crystal & symmetry & case & method & remark & result \\
\hline
Cd2Ag3 & Immm & -1.5% uniaxial strain along [001] & r2SCAN meta-GGA & - & lowest optical phonon at the zone centre (negative if imaginary) 48.59 cm⁻¹ \\
hexagonal Sb2Te & P-3m1 & +3% biaxial strain in the (0001) plane & DFT-LDA & - & lowest optical phonon at the zone centre (negative if imaginary) 35.15 cm⁻¹ \\
BeS & P-3m1 & -2% biaxial strain in the (0001) plane & r2SCAN+D3(BJ) & - & lowest optical phonon at the zone centre (negative if imaginary) 174.2 cm⁻¹ \\
FrScS2 & P63/mmc & - & DFT (PBEsol) & - & lowest optical phonon at the zone centre (negative if imaginary) 37.81 cm⁻¹; mean electronic relative permittivity 6.400; long-wavelength refractive index (mean over directions) 2.530; birefringence (extraordinary less ordinary index) -0.157 \\
CsAcSSe & R3m & - & DFT (PBEsol) & - & lowest optical phonon at the zone centre (negative if imaginary) 45.93 cm⁻¹ \\
Li₂RaGeSe₄ & I4̄2m & - & DFT (PBEsol) & - & lowest optical phonon at the zone centre (negative if imaginary) 52.25 cm⁻¹; mean electronic relative permittivity 5.886; long-wavelength refractive index (mean over directions) 2.426 \\
RbCa2O6At & R-3 & - & r2SCAN+D3(BJ)-ATM & - & lowest optical phonon at the zone centre (negative if imaginary) 64.99 cm⁻¹; mean electronic relative permittivity 3.307; long-wavelength refractive index (mean over directions) 1.819 \\
Ga₄N₂AsSb & Pmm2 & - & HSE06 hybrid DFT & - & lowest optical phonon at the zone centre (negative if imaginary) -111.2 cm⁻¹ \\
LuAlNb₂O₈ & Cm & - & HSE06 hybrid DFT & - & lowest optical phonon at the zone centre (negative if imaginary) 87.36 cm⁻¹ \\
InGaBi₂ & I4̄2d & - & PET-OMat-S (machine-learned potential) & metallic, and in good metals electrons carry most of the heat; the lattice part leaves out scattering by electrons, so may be too high & lowest optical phonon at the zone centre (negative if imaginary) 21.43 cm⁻¹; mean lattice thermal conductivity at 300 K 5.302 W/(m K); lattice thermal conductivity across the c axis at 300 K 5.461 W/(m K); lattice thermal conductivity along the c axis at 300 K 4.984 W/(m K); mean lattice thermal conductivity at 300 K with a single isotope of each element 5.306 W/(m K) \\
Ge₂Sn₄Se₅Te & P3m1 & -1% (112̄0) biaxial strain & SevenNet-l3i5 (machine-learned potential) & - & lowest optical phonon at the zone centre (negative if imaginary) 24.14 cm⁻¹ \\
Zr₂In & P6₃/mmc & - & r2SCAN meta-GGA & - & lowest optical phonon at the zone centre (negative if imaginary) 68.32 cm⁻¹; resistivity from phonons at 300 K (in the basal plane) 95.42 μΩ cm; resistivity from phonons at 300 K (along c) 33.59 μΩ cm; electron-phonon coupling constant λ 0.728; electrons' mean free path at 300 K 2.350 nm \\
HgGaAlS₃Se & P1 & -2% (010) biaxial strain & DFT (PBEsol) & - & lowest optical phonon at the zone centre (negative if imaginary) 52.75 cm⁻¹; mean electronic relative permittivity 7.072; long-wavelength refractive index (mean over directions) 2.659 \\
1T-TiS2 & P-3m1 & +2.25% shear strain between [11-20] and [1-100] & r2SCAN+D3(BJ) & - & lowest optical phonon at the zone centre (negative if imaginary) 136.9 cm⁻¹ \\
Sc₆In₃PN₂ & C2/m & - & DFT (PBEsol) & - & lowest optical phonon at the zone centre (negative if imaginary) 82.04 cm⁻¹ \\
GaB₄As₃PSb & P1 & ε_[100] = -2.4%, uniaxial & DFT (PBEsol) & - & lowest optical phonon at the zone centre (negative if imaginary) 143.6 cm⁻¹; mean electronic relative permittivity 11.45; long-wavelength refractive index (mean over directions) 3.384 \\
YP₅ & P2₁/m & ε_[010] = +1.6%, uniaxial & r2SCAN meta-GGA & - & lowest optical phonon at the zone centre (negative if imaginary) 102.8 cm⁻¹ \\
NiGaO₃ & P6₃/mmc & +1% (112̄0) biaxial strain & SevenNet-0 (machine-learned potential) & - & lowest optical phonon at the zone centre (negative if imaginary) 57.65 cm⁻¹ \\
Ba₂Te₂SeS & P1 & +2.4% (001) biaxial strain & PET-OMat-S (machine-learned potential) & - & lowest optical phonon at the zone centre (negative if imaginary) 24.24 cm⁻¹ \\
V₃Mo₅ & P4/mmm & -0.5% (001) biaxial strain & r2SCAN meta-GGA & - & lowest optical phonon at the zone centre (negative if imaginary) 69.16 cm⁻¹ \\
Cs2ZrCl6 & P-3m1 & +1.5% uniaxial strain along [1-100], other dimensions held & HSE12+SOC & - & lowest optical phonon at the zone centre (negative if imaginary) 34.07 cm⁻¹ \\
FeAlGe & P4/nmm & +4.5% shear strain between [110] and [001] & PET-OMat-S (machine-learned potential) & - & lowest optical phonon at the zone centre (negative if imaginary) 150.1 cm⁻¹ \\
Cu₂SnCl₆ & R3 & - & r2SCAN+D3(BJ) & - & lowest optical phonon at the zone centre (negative if imaginary) 65.07 cm⁻¹ \\
WRh₂Al & P4/mmm & - & DFT (PBEsol) & - & lowest optical phonon at the zone centre (negative if imaginary) 144.2 cm⁻¹; resistivity from phonons at 300 K (in the basal plane) 8.848 μΩ cm; resistivity from phonons at 300 K (along c) 5.856 μΩ cm; electron-phonon coupling constant λ 0.193; electrons' mean free path at 300 K 23.29 nm \\